According to r²SCAN+U+rVV10, NiSbO2I (space group P21/m) has an effective electron mass at 17° to the a* axis of 4.6 m_e, an effective electron mass at 17° to the c direction of 13 m_e and an electron mass parallel to the b-axis of 18 m_e.

According to r²SCAN+U, K2NiC2O6 (space group #166) has a mn* parallel to the (001) plane of 2.5 m_e and a me* along c of 16 m_e.

According to r²SCAN+rVV10, MnMg3Se4 (space group #31) has a me* along c of 0.25 m_e, an electron mass parallel to the b-axis of 0.30 m_e and an electron effective mass along [100] of 0.31 m_e.

At the DFT-r2SCAN level, KP4N7 (space group #31) shows a me* along c of 0.44 m_e, an electron effective mass along [100] of 3.8 m_e and an electron mass parallel to the b-axis of 4.0 m_e.

According to r²SCAN+rVV10, ScCuKCl6 (space group #5) has an electron m* at 7° relative to [101] of 6.2 m_e, an electron mass parallel to the b-axis of 7.7 m_e and an electron m* at 7° relative to [10−1] of 19 m_e.

According to DFT-r2SCAN, YTlO3 (space group #148) has a mn* parallel to the (001) plane of 0.43 m_e and a me* along c of 0.37 m_e.

At the r²SCAN+rVV10 level, C10H4O2S4 (space group #2) shows an electron m* at 17° relative to [110] of 2.5 m_e, an effective electron mass at 16° to the c direction of 3.7 m_e and an electron m* at 15° relative to [1−10] of 5.0 m_e.

At the r²SCAN+U level, Mn4FrO8 (space group #12) shows an electron effective mass along [100] of 1.4 m_e and an electron mass parallel to the b-axis of 2.8 m_e.

At the DFT-r2SCAN level, PuBiY2O8 (space group #65) shows a me* along c of 5.5 m_e and an electron effective mass along [100] of 12 m_e.

At the r²SCAN+rVV10 level, Bi2PbBaK2 (space group #26) shows an electron effective mass along [100] of 0.24 m_e, a me* along c of 0.80 m_e and an electron mass parallel to the b-axis of 1.0 m_e.

At the r²SCAN+U+rVV10 level, Cu2CoF8 (space group P-1) shows an electron m* at 8° relative to [10−1] of 19 m_e and an effective mass of electrons (9° from the normal to the a–c plane) of 26 m_e.

According to DFT-r2SCAN, ScCuCaSeS2 (space group #63) has an electron effective mass along [100] of 0.46 m_e, a me* along c of 1.7 m_e and an electron mass parallel to the b-axis of 2.5 m_e.

According to r²SCAN+U, SnMnMg30O32 (space group #123) has a mn* parallel to the (001) plane of 0.64 m_e and a me* along c of 0.57 m_e.

At the r²SCAN+U level, Ca2NiTe4O10Cl2 (space group P-1) shows an electron m* at 5° relative to [101] of 1.3 m_e, an electron m* at 13° relative to [11−1] of 1.9 m_e and an electron m* at 17° relative to [1−10] of 2.6 m_e.

At the r²SCAN+rVV10 level, Bi2Au3K2Fr (space group #166) shows a mn* parallel to the (001) plane of 0.16 m_e and a me* along c of 0.50 m_e.

According to r²SCAN+rVV10, Tl4O3 (space group #11) has a conduction-band effective mass at 3° from the a axis of 0.21 m_e, a me* at 3° from the ab-plane normal of 0.31 m_e and an electron mass parallel to the b-axis of 0.39 m_e.